r²SCAN shifted to the HSE06 gap predicts that Na3Rh2VS6 (space group C2/m) has a calculated onset above band gap of 0.19 eV, an onset of direct absorption at 10 per μm of 2.76 eV, a direct absorption at 589 nm of 0.00 per μm and an efficiency of an ideal solar cell 0.5 μm thick by direct absorption of 15.8 %.

r²SCAN+rVV10 shifted to the HSE06 gap predicts that Cs2CeSnS4 (space group P2/m) has a calculated onset above band gap of 0.17 eV, an onset of direct absorption at 10 per μm of 1.51 eV and an efficiency of an ideal solar cell 0.5 μm thick by direct absorption of 23.9 %.

r²SCAN+U shifted to the HSE06 gap predicts that CuMnV4O12 (space group C2) has a calculated onset above band gap of 0.09 eV, an onset of direct absorption at 10 per μm of 1.91 eV, a direct absorption at 589 nm of 0.085 per μm and an efficiency of an ideal solar cell 0.5 μm thick by direct absorption of 13.0 %.

r²SCAN+rVV10 shifted to the HSE06 gap gives Hg2BeTe3 (space group Cmc21) a calculated onset above band gap of 0.11 eV, an onset of direct absorption at 10 per μm of 2.34 eV, a direct absorption at 589 nm of 5.6 per μm and an efficiency of an ideal solar cell 0.5 μm thick by direct absorption of 29.6 %.

r²SCAN+rVV10 shifted to the HSE06 gap predicts that Ag4IBr2Cl (space group I-42m) has a calculated onset above band gap of 0.03 eV, an onset of direct absorption at 10 per μm of 4.21 eV, a direct absorption at 589 nm of 0.00 per μm and an efficiency of an ideal solar cell 0.5 μm thick by direct absorption of 12.7 %.

r²SCAN+rVV10 shifted to the HSE06 gap gives alpha-As2Te3 (space group C2/m) a calculated onset above band gap of 0.14 eV, an onset of direct absorption at 10 per μm of 1.15 eV, a direct absorption at 589 nm of 73 per μm and an efficiency of an ideal solar cell 0.5 μm thick by direct absorption of 22.7 %.

r²SCAN+rVV10 shifted to the HSE06 gap predicts that BeCdSn2As4 (space group I-4) has a calculated onset above band gap of 0.09 eV, an onset of direct absorption at 10 per μm of 1.92 eV, a direct absorption at 589 nm of 21 per μm and an efficiency of an ideal solar cell 0.5 μm thick by direct absorption of 24.9 %.

r²SCAN+rVV10 shifted to the HSE06 gap gives HgZnSe2 (space group Pmn2_1) a calculated onset above band gap of 0.09 eV, an onset of direct absorption at 10 per μm of 2.50 eV, a direct absorption at 589 nm of 7.6 per μm and an efficiency of an ideal solar cell 0.5 μm thick by direct absorption of 25.2 %.

r²SCAN+U shifted to the HSE06 gap predicts that Ba6Co6O16F (space group Cm) has a calculated onset above band gap of 0.20 eV, an onset of direct absorption at 10 per μm of 2.90 eV, a direct absorption at 589 nm of 0.56 per μm and an efficiency of an ideal solar cell 0.5 μm thick by direct absorption of 14.3 %.

r²SCAN shifted to the HSE06 gap gives Mg2ZnSb2 (space group P3m1) a calculated onset above band gap of 1.14 eV, an onset of direct absorption at 10 per μm of 1.73 eV, a direct absorption at 589 nm of 22 per μm and an efficiency of an ideal solar cell 0.5 μm thick by direct absorption of 1.1 %.

r²SCAN+U+rVV10 shifted to the HSE06 gap predicts that CrF5 (space group C2/c) has a calculated onset above band gap of 0.16 eV, an onset of direct absorption at 10 per μm of 2.66 eV, a direct absorption at 589 nm of 0.00 per μm and an efficiency of an ideal solar cell 0.5 μm thick by direct absorption of 8.6 %.

r²SCAN+U+rVV10 shifted to the HSE06 gap gives CsTl2MoCl8 (space group P2/m) a calculated onset above band gap of 0.01 eV, an onset of direct absorption at 10 per μm of 0.73 eV, a direct absorption at 589 nm of 13 per μm and an efficiency of an ideal solar cell 0.5 μm thick by direct absorption of 13.6 %.

r²SCAN+U shifted to the HSE06 gap gives LiBi2MnO6 (space group R3) a calculated onset above band gap of 0.07 eV, an onset of direct absorption at 10 per μm of 1.45 eV, a direct absorption at 589 nm of 0.40 per μm and an efficiency of an ideal solar cell 0.5 μm thick by direct absorption of 24.9 %.

r²SCAN+rVV10 shifted to the HSE06 gap predicts that Tl3La2YS6 (space group C2/m) has a calculated onset above band gap of 0.89 eV, an onset of direct absorption at 10 per μm of 3.85 eV, a direct absorption at 589 nm of 0.00 per μm and an efficiency of an ideal solar cell 0.5 μm thick by direct absorption of 1.9 %.

r²SCAN shifted to the HSE06 gap predicts that CaLaON (space group Pmma) has a calculated onset above band gap of 0.12 eV, an onset of direct absorption at 10 per μm of 3.57 eV, a direct absorption at 589 nm of 0.00 per μm and an efficiency of an ideal solar cell 0.5 μm thick by direct absorption of 11.1 %.

r²SCAN+U shifted to the HSE06 gap predicts that BaMo3(BO3)4 (space group C2) has a calculated onset above band gap of 0.13 eV, an onset of direct absorption at 10 per μm of 4.35 eV, a direct absorption at 589 nm of 0.50 per μm and an efficiency of an ideal solar cell 0.5 μm thick by direct absorption of 16.9 %.